First-principles data

- K4Ag3F10 in No. 139: DFT-r2SCAN plasma frequency 2.44 eV, RMS Fermi velocity 4.05 ×10⁵ m/s, interconnect figure of merit ρλ 34.3 ×10⁻¹⁶ Ω m², lowest plasma frequency ωp 0.09 eV, maximum plasma frequency 2.99 eV, ρλ along the most favorable axis 22.9 ×10⁻¹⁶ Ω m²
- MnFeCoAl in No. 216: DFT-r2SCAN Mn 3d PDOS at EF (states/eV/Mn atom) 0.51, Fe 3d PDOS at EF (states/eV/Fe atom) 1.33, Co 3d PDOS at EF (states/eV/Co atom) 0.21, Al 3p PDOS at EF (states/eV/Al atom) 0.17
- Al(111) grown on TaAs2(100), lattice match 4: r2SCAN+rVV10 interfacial work of separation 2.07 J m-2, shortest interfacial contact distance 2.44 Å, ΔΦ (Al relative to TaAs2) -0.824 eV
- YS2 in No. 12, free carriers (electrons): r2SCAN + SOC thermoelectric power at 600 K and a carrier density of 1e+18 cm⁻³ -536 uV/K, thermoelectric power at 600 K and a carrier density of 1e+19 cm⁻³ -341 uV/K, thermoelectric power at 600 K and a carrier density of 1e+20 cm⁻³ -175 uV/K, thermoelectric power at 600 K and a carrier density of 1e+21 cm⁻³ -105 uV/K
- ThP2S6 in No. 84, at 300 K: r2SCAN+rVV10 50% quantile of the κL-weighted phonon frequency distribution 29 cm⁻¹, 90% quantile of the κL-weighted phonon frequency distribution 66 cm⁻¹
- Ta4N5 in No. 87: DFT-r2SCAN single-crystal elastic constant C16 -55.8 GPa
- CaNi3ZnAl in P2/m: DFT-PBEsol bulk modulus 114 GPa
- In2V2O7 in Cm: r2SCAN+U O 2p orbital occupancy per atom 4.9, DOS-weighted average of E − E_VBM over occupied O 2p states -4.46 eV
- ScFeNiP2 in No. 119: DFT-r2SCAN R(450 nm) 45 %, R(550 nm) 44 %, R(633 nm) 48 %, R(650 nm) 49 %
- HfZrRhCu in Amm2: DFT-r2SCAN main component Vzz of the EFG tensor at Hf -7.14 ×10²¹ V/m², electric field gradient asymmetry η at the hafnium nucleus 0.29, abs(CQ) for Hf 581 MHz, highest-frequency Hf NQR line 124 MHz, main component Vzz of the EFG tensor at Zr -5.18 ×10²¹ V/m², electric field gradient asymmetry η at the zirconium nucleus 0.06
- CsScS2 in No. 166: r2SCAN + SOC r2SCAN band gap with spin-orbit coupling 1.94 eV
- Ni2Pt2Cu3 in No. 12: DFT-r2SCAN plasma frequency 3.21 eV, RMS Fermi velocity 2.84 ×10⁵ m/s, interconnect figure of merit ρλ 16.4 ×10⁻¹⁶ Ω m², lowest plasma frequency ωp 2.98 eV, maximum plasma frequency 3.50 eV, ρλ along the most favorable axis 15.1 ×10⁻¹⁶ Ω m²
- C16H12CoN2O4 in No. 9: r2SCAN+rVV10 shifted to the HSE06 gap photon energy at which the direct absorption coefficient reaches 1 μm⁻¹ 3.02 eV, calculated E_onset − Eg 0.06 eV, photon energy at which the direct absorption coefficient reaches 10 μm⁻¹ 3.46 eV, coefficient of direct absorption for 589 nm light 0.00 per μm, ideal solar cell efficiency for a 0.5 μm thick absorber with direct absorption only 4.2 %
- Ca6Sn2NS in Fm-3m: r2SCAN+rVV10 single-crystal elastic constant C11 98.4 GPa, single-crystal elastic constant C12 27.8 GPa, single-crystal elastic constant C44 32.9 GPa
- zincblende InSb in No. 216: the RPA on formation and cohesion (on r2SCAN's orbitals) formation energy E_f at the RPA level -0.16 eV per atom, E_coh (RPA) 2.77 eV per atom [expt.: formation enthalpy -30.5 kJ/mol (zincblende, 300 K), cohesive energy 523 kJ/mol (enthalpy of atomization)]
- Mg2Ni3Si Laves phase: DFT-HSE06 (remark: without LO-TO splitting) maximum zone-center phonon frequency (no LO-TO splitting) 419 cm⁻¹
- cubic Y2O3, nitrogen–vacancy defect pair (NO–VO): PBE0 transition level (+4/+2) above Ev 1.82 eV, double donor level (+2/+1) above Ev 2.07 eV, donor level (+1/0) above Ev 3.90 eV, acceptor ionization energy (0/-1) 4.93 eV, double acceptor level (-1/-2) above Ev 6.01 eV
- AgTeSeBr in No. 14: r2SCAN+rVV10 ⟨q_Bader⟩(Ag) 0.36 e, ⟨q_Bader⟩(Te) 0.50 e, ⟨q_Bader⟩(Se) -0.33 e, ⟨q_Bader⟩(Br) -0.53 e
- Mn3Al9Ga in No. 8, close pair: DFT-HSE06 mean density of states in a window of roughly ±0.4 eV centred on EF 0.317 states/eV per atom, spin polarisation in the vicinity of the Fermi level -11.55 %, total spin magnetic moment of the cell 14.64 μB, maximum site-projected spin moment 3.170 μB
- LaRuSn2 in No. 11: DFT-r2SCAN abs(CQ) for Ru 62.1 MHz, highest-frequency Ru NQR line 18.0 MHz
- Al5As3Se3 in Cm, carriers: holes: PBEsol, with the gap widened to HSE06's ε∞ (scissor-corrected to the HSE06 gap) 6.8, static dielectric constant ε0 with a scissor correction to the HSE06 gap 9.5
- MnFeHfN3 in No. 11: DFT-r2SCAN density ρ 7.62 g/cc, ΔE vs. competing phases 72 meV per atom, cohesive energy per atom 5.66 eV per atom, electronic DOS g(EF) 0.25 per eV per atom
- RuP3O9 in No. 2, at 300 K: DFT-r2SCAN phonon frequency at 50% of cumulative κ_lat (grain size 100 nm) 82 cm⁻¹, phonon frequency at 90% of cumulative κ_lat (grain size 100 nm) 262 cm⁻¹
- AlPSe4 in No. 82: DFT-r2SCAN volume 27 Å³/atom